Calculated properties

r2SCAN predicts that La2CuP2O [C2/m] (at 300 K) has a cubic anharmonic force as a percentage of the harmonic force at classical thermal displacements of 18, a percentage share of four-phonon interactions in the scattering of heat-conducting phonons of 5 and a coherence contribution to lattice thermal conductivity in percent of 3.
r2SCAN gives CClLa2N3 [Cmmm] an average La vibrational frequency ωav of 133 cm⁻¹, an average C vibrational frequency ωav of 851 cm⁻¹, an average N vibrational frequency ωav of 516 cm⁻¹ and an average Cl vibrational frequency ωav of 128 cm⁻¹.
r2SCAN + SOC predicts that HfSe4V [C2/m] has a μ₀M_spin of 0.09 T.
r2SCAN+rVV10 gives indium gallium tin oxide glass (Ga/(In+Ga+Sn) = 0.32, Sn/(In+Ga+Sn) = 0.29) (remark: a learned potential made the glass) a mass density ρm of 6.432 g cm⁻³, a tensile modulus of 123.859 GPa, a mean cationic coordination number ⟨CN⟩ of 5.522, an average bond distance of 2.065 Å and a formation energy E_f of -1.847 eV per atom.
r2SCAN+rVV10 gives RbAgPuSe2S [P21/m] a principal EFG component Vzz at the S site of -1.41 ×10²¹ V/m², an asymmetry parameter of the electric field gradient at S of 0.14, an unsigned quadrupole coupling constant (QCC) of S of 2.37 MHz and a max. NQR freq. (S) of 1.19 MHz.
r2SCAN predicts that CaCu10Ni2 [Fmmm] has a ħω_p (intraband, unscreened) of 4.80 eV, a minimum unscreened plasma energy over polarizations of 4.69 eV, a lowest volume plasmon energy Ep of 8.23 eV, a LSPR quality factor −ε′/ε″ (λ = 633 nm) of 0.65, a solar energy absorption of an opaque layer of 31 % and a daylight transmittance of a 10 nm film of 28 %.
r2SCAN predicts that Cr3SiZr2 [Cmcm] has a shear elastic modulus of 71.9 GPa, a tensile modulus of 175 GPa, a Poisson's ratio ν of 0.22, a mass per unit volume of 6.20 g cm⁻³, a K of 104 GPa and a universal elastic anisotropy index of 0.14.
r2SCAN predicts that AsIZn2 [I-42d] has a ΔHf of -0.41 eV per atom.